Simulation summary

PBEsol run on niobium tungsten titanium carbide (Nb2W3TiC6) (P4mm) finished: volume of the unit cell (Z = 1) = 125.0 Å³, volume per atom = 10.42 Å³
r2SCAN+rVV10 run on Be2SnSiAs4 (Pc) finished: cell volume (16 atoms) = 326.4 Å³
MACE-MPA-0 (machine-learned potential) run on BaCa2MgSi2O8 (P-3) finished: cell volume (Z = 1) = 179.9 Å³, volume per atom = 12.85 Å³
PBE run on K2OsCl5Br (I4mm) finished: unit-cell volume (18 atoms) = 511.3 Å³, volume per atom = 28.40 Å³
Stillinger-Weber (force field) run on cadmium mercury sulfide (Cd5Hg3S8) (P3m1) finished: unit-cell volume = 399.2 Å³, number of atoms in the cell = 16
PBEsol run on Mg2SnO4 (magnesium orthostannate) (C2/m) finished: volume of the unit cell = 160.0 Å³, number of formula units Z = 2
PET-OMAD-S (machine-learned potential) run on titanium vanadium copper germanide (TiVCu2Ge4) (P4mm) finished: conventional cell volume (8 atoms) = 112.8 Å³, volume per atom = 14.10 Å³
r2SCAN+D4 run on C3S2Cl4 (P-1) finished: conventional cell volume = 391.9 Å³, number of atoms in the cell = 18
HSE06 run on cadmium titanium oxide (CdTi2O5) (Cmcm) finished: unit cell volume (Z = 4) = 394.9 Å³, volume per atom = 12.34 Å³
SevenNet-l3i5 (machine-learned potential) run on ScGa2AlN4 (I-4) finished: unit-cell volume = 194.7 Å³, number of formula units Z = 2
r2SCAN+rVV10 run on CmTc2O8 (P-3m1) finished: volume of the conventional unit cell = 167.8 Å³, number of atoms in the cell = 11
r²SCAN run on hafnium nickel rhodium arsenide (Hf5Ni4Rh2As6) (Cm) finished: unit cell volume (34 atoms) = 602.5 Å³, volume per atom = 17.72 Å³
r2SCAN+rVV10+SOC run on strontium calcium fluoride (SrCaF4) (I4_1/amd) finished: unit cell volume (24 atoms) = 350.1 Å³, volume per atom = 14.59 Å³
SevenNet-l3i5 (machine-learned potential) run on InBi3Sb4O12 (P1) (remark: doubtful: it relaxed to a cell whose proportions differ from the given one's by over 8%) finished: unit-cell volume = 396.3 Å³, number of atoms in the cell = 20, volume per atom = 19.81 Å³
r²SCAN run on Nd2Co2Al intermetallic (P4/mbm) finished: cell volume V (Z = 2) = 206.1 Å³
r2SCAN+U+rVV10 run on gallium vanadium oxide (Ga2VO4) (P4_122) finished: unit cell volume = 289.5 Å³, number of atoms in the cell = 28
r2SCAN+rVV10 run on lanthanum gadolinium bromide (LaGdBr6) (R3) finished: cell volume V (hexagonal axes) = 893.5 Å³, number of formula units Z = 3
PBEsol run on In3AlP2Sb2 (Cm) finished: volume of the conventional unit cell = 905.3 Å³, number of formula units Z = 4, volume per atom = 28.29 Å³
LDA run on TaNi7 intermetallic (P-6m2) finished: cell volume (8 atoms) = 86.77 Å³, volume per atom = 10.85 Å³
r2SCAN+rVV10 run on strontium calcium indium nitride (Sr2CaInN) (P4/mmm) finished: volume of the conventional unit cell = 136.3 Å³, number of formula units Z = 1, volume per atom = 27.26 Å³
r²SCAN run on Rb2Th(AsO4)2 (P2_1/c) finished: conventional cell volume = 834.6 Å³, number of atoms in the cell = 52
r²SCAN run on TaO(AsO4) (P212121) finished: volume of the unit cell = 426.2 Å³, number of atoms in the cell = 28
SevenNet-l3i5 (machine-learned potential) run on praseodymium palladium silicide (PrPd2Si2) (I4/mmm) (remark: not the ground state) finished: conventional cell volume = 181.5 Å³, number of formula units Z = 2
PBEsol run on InGaO3 II finished: unit cell volume (10 atoms) = 115.5 Å³
SevenNet-l3i5 (machine-learned potential) run on magnesium zinc oxide (MgZnO2) (R3m) finished: unit cell volume (hexagonal axes) = 296.1 Å³, number of formula units Z = 6
r2SCAN+rVV10 run on TlInP2Se6 (P-1) finished: conventional cell volume (Z = 2) = 533.0 Å³
r²SCAN run on Ni2Rh3Pt10Ag3 intermetallic (P-3m1) finished: volume of the unit cell = 536.4 Å³, number of formula units Z = 2
PBEsol run on Mg8RuRh3Ir2Au2 (Pm) finished: unit cell volume = 241.6 Å³, number of formula units Z = 1
LDA run on Ge7Sn (Cm) finished: volume of the unit cell = 385.5 Å³, number of formula units Z = 2
PBEsol run on BaAg2SiTe2SSe (Cm) finished: volume of the unit cell (16 atoms) = 433.2 Å³
PBE run on FePtB (Fmmm) finished: unit cell volume = 265.6 Å³, number of formula units Z = 8
r2SCAN+SOC run on Hf2CN (Pmmn) finished: volume of the unit cell = 96.22 Å³, number of atoms in the cell = 8